crystal & symmetry & theory & N(E) within ~0.4 eV of E$_F$ [states/eV per atom] \\
\hline
YZn intermetallic & R-3m, #166 & optB88-vdW & 0.922 \\